Calculated properties

Formula & Functional & W_sep [J m-2] & Shortest nearest-neighbour distance across the interface [Å] & Interfacial dipole [eV] \\
\hline
orthorhombic perovskite BaTiO3(010)/cubic AlAs(110) interface & r²SCAN+rVV10 & 1.62 & 1.82 & -2.23 \\